Compound	Space group	Method	Energy of mixing from SiC and SnC in the Imm2 structure [meV/atom]
ordered Sn0.5Si0.5C	Cm	HSE06	83.21